Calculated properties

Compound; Case; Method; Remark; σ of the vertical level E − E_V over sites, q = -1 → 0 [eV]
amorphous SrTiO3; Nb on Ti's site; DFT-HSE06; "this method missed its lab check; a learned potential made the glass; only 2 of 6 sites gave a value"; 0.14